Computed values

Crystal & Space group & Functional & Result \\
\hline
Al₂VTe₄ & P-3m1 & r²SCAN+rVV10 & total spin moment per formula unit 0.00 μB \\
MgHgS2 & I-42d & r²SCAN & total magnetic moment per formula unit 0.00 μB \\
Sc₅ZrN₄ & Cm & r²SCAN & magnetic moment 0.00 μB/formula unit \\
MgTi₂Sn & P4/mmm & r²SCAN & net magnetic moment per f.u. 0.00 Bohr magnetons \\